First-principles data

formula & symmetry & method & remark & result \\
\hline
Cu2 Nb1 Nd1 O8 Sr2 & I4/mcm & DFT (r2SCAN) & 4f levels left out; 4f moments left out & bandgap pressure coefficient α_P 4.0 meV/GPa; calculated band-gap deformation potential dE_g/d ln V -0.57 eV; calculated a_V (lowest direct gap) 0.05 eV; volume dependence of the magnetic moment, ∂ln m/∂ln V 0.27; bulk modulus B 141 GPa \\
stillwellite-type SrBAsO5 & - & DFT (r2SCAN) & - & bandgap pressure coefficient α_P 25.1 meV/GPa; calculated band-gap deformation potential dE_g/d ln V -2.29 eV; calculated a_V (lowest direct gap) -2.29 eV; bulk modulus B 91.2 GPa \\